First-principles data

1. ZnCo2 (Cmcm, No. 63): r2SCAN meta-GGA mean atomic volume 11.5 Å³ per atom
2. Cd2Na3SbS6 (C2/m, No. 12): r2SCAN meta-GGA formation enthalpy -0.88 eV atom⁻¹
3. WAl (P4/nmm): r2SCAN meta-GGA mean atomic volume 15.3 Å³ per atom
4. ScIrZn2 (Pmmn): r2SCAN meta-GGA dNN(Ir–Zn) 2.67 angstrom, dNN(Sc–Zn) 2.73 angstrom
5. NaBrF2 (P63/mmc, No. 194): BLYP lowest zone-centre optic mode frequency (negative when imaginary) 38.36 cm-1
6. a-Si–B–O–N (35.1 at.% Si, 2.2 at.% B, 40.7 at.% O and 21.9 at.% N): r²SCAN+rVV10 (remark: a learned potential made the glass; the cells have voids) optical dielectric constant 2.74, ε_static 5.29
7. Ni2ScSi2 (I4/mmm, No. 139): HSE06 hybrid DFT (remark: without LO-TO splitting) highest optical phonon frequency at Γ 452 cm-1
8. SnAu6Ba12 (Im-3, No. 204): r2SCAN meta-GGA principal component of the electric field gradient at the barium site 5.10 ×10²¹ V/m², abs(CQ) for Ba 29.1 MHz, highest NQR transition frequency for Ba 16.1 MHz
9. Ir2Ni2Cr (Immm, No. 71): r2SCAN meta-GGA abs(CQ) for Ni 9.27 MHz, highest NQR transition frequency for Ni 4.68 MHz
10. C4H5N3O2 (P1, No. 1), under an applied pressure of 1 GPa: r²SCAN+D3(BJ) calculated Eg 2.26 eV
11. Zn3PbSe2Te2 (R3m, No. 160): r²SCAN+rVV10 mean atomic volume 28.3 Å³ per atom
12. GaPt2Mg4Ge (P-6m2, No. 187): r2SCAN meta-GGA a* minus b* in the CIE L*a*b* colour space -3.1
13. C6H4Br2S (P21/c, No. 14): r²SCAN+rVV10 shifted to the HSE06 gap long-wavelength limit of the optical refractive index n∞ 1.98, electronic dielectric constant 3.93, refractive index n (λ = 589 nm) 2.09, birefringence in the long-wavelength limit 0.481, birefringence at 589 nm 0.633, Abbe number Vd 11
14. (0 1 0)-oriented Zr3SiC surface (Cmcm, No. 63), outermost layer 2 Si, subsurface 2 Zr: r2SCAN meta-GGA vacuum work function 4.84 eV
15. CaBa3Si2 (Ibam, No. 72), Ba_i, in the growth environment that most promotes this defect: r²SCAN with HSE06 band edges (remark: further charges may be stable) formation energy at the VBM for charge state +2 0.32 eV, formation energy at the VBM for charge state +1 0.65 eV, formation energy at the VBM for charge state 0 0.99 eV
16. BiGaKH (P3m1, No. 156): r²SCAN+rVV10 principal component of the electric field gradient at the hydrogen site 0.74 ×10²¹ V/m², asymmetry parameter η of the H EFG tensor 0.00, abs(CQ) for H 0.051 MHz, highest NQR transition frequency for H 0.038 MHz
17. Pd2CuAu (R3m): r2SCAN meta-GGA dNN(Pd–Cu) 2.60 angstrom, shortest Au–Au bond length 2.78 angstrom
18. PbSnFe (Ima2, No. 46), treated as non-magnetic: rMS-RPBEl DOS within ~0.4 eV of EF 1.233 states/eV per atom
19. Sn2ZrCl8 (C2/m, No. 12): r²SCAN+rVV10 principal component of the electric field gradient at the zirconium site -9.16 ×10²¹ V/m², asymmetry parameter η of the Zr EFG tensor 0.27, abs(CQ) for Zr 39.0 MHz, highest NQR transition frequency for Zr 11.5 MHz, principal component of the electric field gradient at the tin site -9.60 ×10²¹ V/m², asymmetry parameter η of the Sn EFG tensor 0.96
20. Ca3Ge4 (P63/m, No. 176), N_Ge, crystallographic site 12i, (x, y, z) = (0.09, 0.35, 0.1): DD-RSH-CAM ε(+/0) − Ev 0.58 eV, Ec − ε(+/0) 0.01 eV
21. NbK2I4Br2 (C2/m, No. 12): HSE06 hybrid DFT calculated Eg^dir 1.49 eV
22. SrHfxTi1−xO3 (x = 0.25)/YScO3 heterostructure grown on SrTiO3(001): a dielectric-dependent hybrid with spin–orbit coupling (remark: this method failed a lab check: barrier for electrons) electron barrier from the first layer into the second layer 3.044 eV
23. Ru3Nb2Ca (P4/mmm, No. 123): r2SCAN meta-GGA absorption cross section per unit volume of a small sphere in water from 400 to 700 nm 9.1 μm²/μm³, absorption cross section per unit volume of a small sphere in water from 700 to 1350 nm 3.2 μm²/μm³
24. (1 0 0)-oriented RhTa surface (Pmma, No. 51), slab thickness = 20.4 Å: r²SCAN-L DOS within ~0.2 eV of EF 0.735 states/eV per atom